DFT results

## LaCoGe₂Si [I4mm]
PBEsol results
unit-cell volume (10 atoms): 175.2 Å³

## HgSnSe [P3m1]
OFR2 results
unit cell volume (3 atoms): 81.24 Å³
volume per atom: 27.08 Å³

## HfVO₄ [Cmmm]
MACE-MPA-0 (machine-learned potential) results
cell volume: 139.6 Å³
number of formula units Z: 2

## Co3S4 [Fd-3m]
vdW-DF3-opt2 results
cell volume V (Z = 8): 789.0 Å³

## BaLu2As2 [I4/mmm]
PBEsol results
unit cell volume: 276.8 Å³
number of atoms in the cell: 10

## CuHgSi₂O₆ [Imma]
r²SCAN results
cell volume V: 1296 Å³
number of formula units Z: 4

## SnSSe [I2₁2₁2₁]
PBE results
cell volume (12 atoms): 393.0 Å³
volume per atom: 32.75 Å³

## Os2CdZn4Ga [R-3m]
PET-OMAD-S (machine-learned potential) results
unit cell volume (hexagonal axes, 24 atoms): 342.9 Å³
volume per atom: 14.29 Å³

## NbMoRuCo [F4̄3m]
PBEsol results
unit-cell volume: 224.8 Å³
number of formula units Z: 4

## GaPSe2S2 [P222]
r2SCAN+rVV10 results
cell volume: 321.1 Å³
number of formula units Z: 2

## SrNb₂Se₆ [C2/m]
SevenNet-0 (machine-learned potential) results
unit-cell volume: 541.8 Å³
number of formula units Z: 2
volume per atom: 30.10 Å³

## SiGe [P6₃/mmc]
PET-MAD-S 1.6 (machine-learned potential) results
volume of the unit cell: 70.96 Å³
number of formula units Z: 2
volume per atom: 17.74 Å³

## mullite-type Bi₂Al₄O₉
r2SCAN+rVV10 results
cell volume: 354.3 Å³
number of formula units Z: 2

## BaRaZrSnO₆ [F4̄3m]
LDA results
unit cell volume: 565.2 Å³
number of formula units Z: 4

## Ag2Zn3O4 [P3m1]
r²SCAN results
cell volume V: 118.4 Å³
number of formula units Z: 1

## VSi₂ (vanadium disilicide) [Fddd]
PBEsol results
cell volume V (Z = 8): 298.6 Å³
volume per atom: 12.44 Å³

## Fe₂HfTiO₆ [R3]
LDA results
remark: doubtful: the run may have ended in a false, metastable or unconverged electronic or spin state
unit cell volume (hexagonal axes, 30 atoms): 297.2 Å³

## Na₂MgHfO₄ [P2/m]
r²SCAN results
unit-cell volume: 91.92 Å³
number of atoms in the cell: 8
volume per atom: 11.49 Å³

## Fe5Pd [P4/mmm]
r²SCAN results
volume of the unit cell (6 atoms): 74.64 Å³

## CaCN₂ (calcium cyanamide) [R3̄m]
r²SCAN results
cell volume (hexagonal axes): 174.5 Å³
number of formula units Z: 3
volume per atom: 14.54 Å³

## YP₅O₁₄ (yttrium pentaphosphate) [C2/c]
r²SCAN results
unit-cell volume: 2059 Å³
number of atoms in the cell: 160

## CuVO₃ [Im3̄]
MACE-MPA-0 (machine-learned potential) results
volume of the unit cell: 401.1 Å³
number of formula units Z: 8
volume per atom: 10.03 Å³

## Ti₂O₂N [P3̄m1]
r2SCAN+rVV10 results
volume of the unit cell (5 atoms): 52.25 Å³

## fcc platinum
GFN1-xTB (tight binding) results
volume of the unit cell: 69.12 Å³
number of atoms in the cell: 4

## LiMnSe2 [P-3m1]
r²SCAN results
volume of the conventional unit cell (Z = 1): 75.84 Å³

## AlBN₂ [R3m]
PET-OMAD-S (machine-learned potential) results
unit cell volume (hexagonal axes): 98.45 Å³
number of atoms in the cell: 12
volume per atom: 8.204 Å³

## Nb₄Se₃ [R3̄m]
rev-vdW-DF2 results
unit cell volume (hexagonal axes): 386.1 Å³
number of atoms in the cell: 21

## MoCrAs₂P₂ [Cm]
PET-OMat-S (machine-learned potential) results
unit cell volume: 179.5 Å³
number of atoms in the cell: 12

## C₁₂H₂₄HgI₂O₆ [C2/m]
r2SCAN+rVV10 results
unit-cell volume (Z = 2): 908.1 Å³
volume per atom: 10.09 Å³

## In₃GaAl₄Sb₇As [Pm]
r²SCAN results
unit cell volume: 490.0 Å³
number of atoms in the cell: 16

## HfW₂Sn [P2₁/m]
TM results
unit cell volume (8 atoms): 147.3 Å³
volume per atom: 18.41 Å³

## SrLaGaO4 [I4mm]
MACE-MPA-0 (machine-learned potential) results
unit cell volume (Z = 2): 190.7 Å³